Calculated properties

We ran DFT-PBEsol on iridium disulfide (space group No. 205) and found that its unit cell volume is 182.5 Å³ and its number of atoms in the cell is 12.

We ran hybrid DFT (HSE06) on Pt12AlSi3 (space group No. 123) and found that its unit cell volume (16 atoms) is 232.5 Å³.

When ordered GaSe0.75S0.25 (space group No. 156) is calculated with PET-OMat-S+D3(BJ) (machine-learned potential), the unit cell volume is 380.0 Å³, the number of atoms in the cell is 16 and the volume per atom is 23.75 Å³.

We ran DFT (r2SCAN) on KIrO3 (space group No. 63) and found that its unit cell volume (20 atoms) is 258.6 Å³.

We ran DFT (r2SCAN) on BaZnSi (space group P63/mmc) and found that its unit cell volume is 161.9 Å³ and its number of formula units Z is 2.

We ran MS2 on Sc4As3Se (space group Pm-3m) and found that its unit cell volume is 163.0 Å³ and its number of formula units Z is 1.

We ran DFT-PBE on MnTe (space group R-3m) and found that its unit cell volume (hexagonal axes, Z = 3) is 144.8 Å³.

When CaAg5AlGa (space group Cmcm) is calculated with DFT-PBEsol, the unit cell volume is 570.1 Å³ and the number of atoms in the cell is 32.

We ran r²SCAN+rVV10 on cesium aluminum tungstate (space group No. 164) and found that its unit cell volume is 212.3 Å³, its number of atoms in the cell is 12 and its volume per atom is 17.69 Å³.

When Pd2Mg3 (space group No. 164) is calculated with SG4, the unit cell volume is 92.50 Å³ and the number of formula units Z is 1.

When Sc2Mn3Sn (space group No. 12) is calculated with hybrid DFT (HSE06), the unit cell volume (Z = 2) is 238.4 Å³.

We ran DFT (r2SCAN) on LiS (space group P-1) and found that its unit cell volume is 71.53 Å³ and its number of atoms in the cell is 4.

We ran DFT (r2SCAN) on Mn4Co3Ni (space group I4/mmm) and found that its unit cell volume (16 atoms) is 187.4 Å³.

When Ga2AlPAs2 (space group No. 156) is calculated with PET-OMAD-S (machine-learned potential), the unit cell volume (Z = 1) is 131.4 Å³.

When TaMo2B2 (space group No. 127) is calculated with HISS, the unit cell volume (10 atoms) is 115.5 Å³.

When Sn2GeC (space group P-4m2) is calculated with DFT-PBE, the unit cell volume (Z = 1) is 90.32 Å³.

We ran DFT (r2SCAN) on thulium(III) sulfide (space group No. 10) and found that its unit cell volume is 424.5 Å³ and its number of atoms in the cell is 15.

We ran r²SCAN+rVV10 on ordered Hg0.4Zn0.6S0.4Te0.6 (space group No. 160) and found that its unit cell volume (hexagonal axes) is 808.4 Å³ and its number of atoms in the cell is 30.

We ran PBEsol+D3(BJ) on Cs2Al2As2S (space group No. 12) and found that its unit cell volume is 382.2 Å³ and its number of formula units Z is 2.

We ran DFT (r2SCAN) on HfRuRh2B (space group P4/mmm) and found that its unit cell volume is 68.51 Å³ and its number of formula units Z is 1.

When kesterite CZTSe (space group No. 82) is calculated with HISS, the unit cell volume (16 atoms) is 370.3 Å³ and the volume per atom is 23.15 Å³.

When La4InSbS9 (space group No. 92) is calculated with HSE06+D3, the unit cell volume (Z = 8) is 2862 Å³ and the volume per atom is 23.85 Å³.

We ran rigid-ion Morse (force field) on orthorhombic BTO (remark: doubtful) and found that its unit cell volume (10 atoms) is 128.2 Å³.

We ran r²SCAN+SOC on LaMgPd2Zn (space group I-4m2) and found that its unit cell volume is 202.4 Å³ and its number of formula units Z is 2.